{"compound": "ErPtSi", "space_group": "Pnma, No. 62", "method": "r2SCAN meta-GGA", "unscreened plasma energy of free electrons [eV]": 4.25, "least unscreened plasma energy over polarisations [eV]": 3.51, "lowest plasmon [eV]": 16.96, "sunlight absorbed by an opaque piece [%]": 48, "daylight through a 10 nm film [%]": 34, "width of hyperbolic range [eV]": 0.00}
{"compound": "TiNb2AlB8", "space_group": "P6/mmm, No. 191", "method": "r2SCAN meta-GGA", "unscreened plasma energy of free electrons [eV]": 5.18, "least unscreened plasma energy over polarisations [eV]": 4.86, "plasmonic quality −ε1/ε2 at 633 nm": 0.07, "sunlight absorbed by an opaque piece [%]": 41, "daylight through a 10 nm film [%]": 23, "width of hyperbolic range [eV]": 0.00}
{"compound": "Ca3Rh4Sn2", "space_group": "C2/m", "method": "r2SCAN meta-GGA", "unscreened plasma energy of free electrons [eV]": 3.51, "least unscreened plasma energy over polarisations [eV]": 2.26, "lowest plasmon [eV]": 11.03, "plasmonic quality −ε1/ε2 at 633 nm": 0.20, "sunlight absorbed by an opaque piece [%]": 44, "daylight through a 10 nm film [%]": 33}
{"compound": "Pd15Sn4Bi", "space_group": "P4/mmm, No. 123", "method": "r2SCAN meta-GGA", "unscreened plasma energy of free electrons [eV]": 2.31, "least unscreened plasma energy over polarisations [eV]": 1.91, "plasmonic quality −ε1/ε2 at 633 nm": 0.28, "sunlight absorbed by an opaque piece [%]": 35, "daylight through a 10 nm film [%]": 15, "width of hyperbolic range [eV]": 0.00}
{"compound": "Hf3MnRh2", "space_group": "P4/mmm, No. 123", "method": "r2SCAN meta-GGA", "unscreened plasma energy of free electrons [eV]": 4.64, "least unscreened plasma energy over polarisations [eV]": 3.20, "lowest plasmon [eV]": 12.88, "sunlight absorbed by an opaque piece [%]": 45, "daylight through a 10 nm film [%]": 26, "width of hyperbolic range [eV]": 0.00}
{"compound": "Mo2Zn2Al7", "space_group": "C2/m, No. 12", "method": "r2SCAN meta-GGA", "unscreened plasma energy of free electrons [eV]": 3.29, "least unscreened plasma energy over polarisations [eV]": 2.39, "lowest plasmon [eV]": 17.47, "sunlight absorbed by an opaque piece [%]": 52, "daylight through a 10 nm film [%]": 21, "width of hyperbolic range [eV]": 0.00}
{"compound": "Ni2TiGe", "space_group": "P63/mmc", "method": "r2SCAN meta-GGA", "unscreened plasma energy of free electrons [eV]": 3.17, "least unscreened plasma energy over polarisations [eV]": 2.05, "lowest plasmon [eV]": 16.40, "sunlight absorbed by an opaque piece [%]": 47, "daylight through a 10 nm film [%]": 16, "width of hyperbolic range [eV]": 0.03}
{"compound": "Ca3Ni8In4", "space_group": "P6_3mc, No. 186", "method": "r2SCAN meta-GGA", "unscreened plasma energy of free electrons [eV]": 2.39, "least unscreened plasma energy over polarisations [eV]": 1.79, "plasmonic quality −ε1/ε2 at 633 nm": 0.48, "sunlight absorbed by an opaque piece [%]": 36, "daylight through a 10 nm film [%]": 29, "mean interband ε2 from 800 to 2500 nm": 43}
{"compound": "GdYAgIn", "space_group": "F-43m, No. 216", "method": "r2SCAN meta-GGA", "unscreened plasma energy of free electrons [eV]": 2.04, "lowest plasmon [eV]": 11.72, "sunlight absorbed by an opaque piece [%]": 47, "daylight through a 10 nm film [%]": 29, "mean interband ε2 from 800 to 2500 nm": 34}
{"compound": "SrIr6In6", "space_group": "Immm, No. 71", "method": "r2SCAN meta-GGA", "unscreened plasma energy of free electrons [eV]": 3.72, "least unscreened plasma energy over polarisations [eV]": 2.32, "lowest plasmon [eV]": 13.01, "plasmonic quality −ε1/ε2 at 633 nm": 0.14, "sunlight absorbed by an opaque piece [%]": 39, "daylight through a 10 nm film [%]": 29}
{"compound": "In7Ga2", "space_group": "P-31m", "method": "r2SCAN meta-GGA", "unscreened plasma energy of free electrons [eV]": 8.69, "least unscreened plasma energy over polarisations [eV]": 8.63, "lowest plasmon [eV]": 11.39, "plasmonic quality −ε1/ε2 at 633 nm": 0.73, "sunlight absorbed by an opaque piece [%]": 15, "daylight through a 10 nm film [%]": 11}
{"compound": "ZrRh", "space_group": "Cmcm, No. 63", "method": "r2SCAN meta-GGA", "unscreened plasma energy of free electrons [eV]": 4.49, "least unscreened plasma energy over polarisations [eV]": 3.43, "lowest plasmon [eV]": 10.26, "sunlight absorbed by an opaque piece [%]": 43, "daylight through a 10 nm film [%]": 21, "width of hyperbolic range [eV]": 0.00}